Calculated properties

formula & symmetry & theory & remark & magnetization M [Bohr magnetons per atom] \\
\hline
AmFr2F8 & I4/mmm, tetragonal & DFT (r2SCAN) & - & 0.3 \\
Ti2MnNiN4 & Pmmn, orthorhombic & DFT (r2SCAN) & - & 0.0 \\
Co2FeIr6Zr3 & C2/m, monoclinic & optB88-vdW & not the ground state & 0.2 \\
Ag3GdBr6 & C2, monoclinic & r²SCAN+rVV10 & - & 0.7 \\
β-Sn3Co & - & DFT (r2SCAN) & - & 0.0 \\
Ti2CrAl2CuS8 & Cm, monoclinic & DFT (r2SCAN) & - & 0.0 \\
Rh4Zn2Ga3 & I4/mmm & DFT (r2SCAN) & - & 0.0 \\
Cr3Si-type AlNb3 & - & optB88-vdW & - & 0.0 \\